## Hf4PtS6Se4 (P3m1)
r2SCAN+D3(BJ)-ATM results
cell volume V: 345.0 Å³
number of atoms in the cell: 15

## monoclinic iridium platinum silicide (IrPt3Si4) (#6)
DFT (LDA) results
cell volume V (Z = 1): 116.0 Å³

## monoclinic intermetallic CoNiCu3 (#8)
EAM (force field) results
cell volume V (10 atoms): 114.9 Å³

## trigonal magnesium mercury zinc selenide (MgHg2Zn3Se6) (#156)
MACE-MPA-0+D3(BJ) (machine-learned potential) results
cell volume V: 306.2 Å³
number of formula units Z: 1

## orthorhombic intermetallic Ti6MoFe (#69)
PET-OMat-S (machine-learned potential) results
cell volume V: 508.6 Å³
number of formula units Z: 4

## Ba3Sr3GaBiO2 (P-4m2)
DFT-PBE results
cell volume V: 301.5 Å³
number of formula units Z: 1
volume per atom: 30.15 Å³

## C15 ScNi2
DFT-r2SCAN results
cell volume V: 321.1 Å³
number of formula units Z: 8

## orthorhombic ordered Sc2In0.5Al0.25Ga0.25 (#44)
DFT-r2SCAN results
cell volume V: 526.9 Å³
number of atoms in the cell: 24

## Na2LiAu3C6 (R32)
PET-OMat-S+D3(BJ) (machine-learned potential) results
cell volume V (hexagonal axes): 680.9 Å³
number of atoms in the cell: 36

## rhombohedral lanthanum nickel zinc sulfide (La2NiZnS6) (#148)
BLYP results
cell volume V (hexagonal axes): 655.2 Å³
number of atoms in the cell: 30

## tetragonal lutetium iron oxide (Lu2FeO4) (#139)
SevenNet-l3i5 (machine-learned potential) results
cell volume V: 174.0 Å³
number of atoms in the cell: 14
volume per atom: 12.43 Å³

## monoclinic K2Si2O5 (#9)
revTPSS results
cell volume V (Z = 12): 1707 Å³

## monoclinic LiCdZnInS4 (#10)
HSE06+D3 results
cell volume V (Z = 2): 346.7 Å³

## rhombohedral zirconium chloride (ZrCl) (#166)
r2SCAN+rVV10 results
cell volume V (hexagonal axes): 271.0 Å³
number of atoms in the cell: 12

## tetragonal GeScInSe4 (#119)
DFT-PBEsol results
cell volume V (Z = 2): 329.3 Å³

## orthorhombic intermetallic W3Cr3Ga2 (#25)
DFT-PBE results
cell volume V (8 atoms): 112.7 Å³

## TiZr3O8 (I4/mmm)
MACE-MPA-0 (machine-learned potential) results
cell volume V: 263.0 Å³
number of atoms in the cell: 24
volume per atom: 10.96 Å³

## tetragonal intermetallic TaNb2 (#123)
BEEF-vdW results
cell volume V (Z = 2): 109.5 Å³

## Ag2WSe4 (I-42m)
vdW-DF-cx results
cell volume V: 362.5 Å³
number of formula units Z: 2

## tetragonal lanthanum magnesium oxide (La2MgO4) (#139)
DFT-r2SCAN results
cell volume V (14 atoms): 189.8 Å³

## Li3La3Bi4 (I-43d)
r2SCAN+rVV10 results
cell volume V: 1060 Å³
number of formula units Z: 4

## tetragonal K2BaGeO4 (#82)
SevenNet-0 (machine-learned potential) results
cell volume V (Z = 2): 335.7 Å³
volume per atom: 20.98 Å³

## tetragonal indium gallium nitride (InGaN2) (#115)
AM05 results
cell volume V: 53.27 Å³
number of formula units Z: 1

## tetragonal Mg2SiSe4 (#121)
DFT-r2SCAN results
cell volume V: 378.8 Å³
number of atoms in the cell: 14

## monoclinic nickel manganese chloride (Ni2MnCl6) (#12)
r2SCAN+U+rVV10 results
cell volume V (18 atoms): 376.0 Å³

## rhombohedral PSb (#160)
DFT-r2SCAN results
cell volume V (hexagonal axes, 6 atoms): 141.9 Å³

## orthorhombic Cu2PbSe2Te (#44)
PET-MAD-S 1.6 (machine-learned potential) results
cell volume V: 312.4 Å³
number of atoms in the cell: 12
volume per atom: 26.03 Å³

## hexagonal ordered Hf0.5Zr0.5As0.5P0.5 (#186)
DFT-r2SCAN results
cell volume V (8 atoms): 152.7 Å³

## tetragonal intermetallic ScTi5Fe4Cu2 (#139)
MACE-MPA-0 (machine-learned potential) results
cell volume V: 329.9 Å³
number of atoms in the cell: 24
volume per atom: 13.74 Å³

## Pd2InSb (P-6m2)
DFT-r2SCAN results
cell volume V (Z = 1): 80.84 Å³

## orthorhombic niobium vanadium oxide (NbVO5) (#62)
DFT-PBEsol results
cell volume V (Z = 4): 461.1 Å³
volume per atom: 16.47 Å³

## chalcopyrite AgGaS2
MACE-MPA-0+D3(BJ) (machine-learned potential) results
cell volume V: 340.6 Å³
number of atoms in the cell: 16